Computed values

SiO$_2$ (space group C2) by PBE → cell volume V (24 atoms) 417.7 Å³, volume per atom 17.40 Å³
SnS (space group F-43m) by RPBE → cell volume V 289.8 Å³, number of atoms in the cell 8